Computed values

When TiAs (P6<sub>3</sub>/mmc, No. 194) is calculated with DFT-r2SCAN, the a-axis CTE at 300 K is 10.5 ppm/°C, the thermal expansion coefficient along the b axis at 300 K is 10.5 ppm/°C and the c-axis CTE at 300 K is 7.7 ppm/°C.

When Cd<sub>3</sub>HgZn<sub>3</sub>S<sub>7</sub> (R3m, No. 160) is calculated with DFT (LDA), the volume per atom is 22.0 A^3/atom.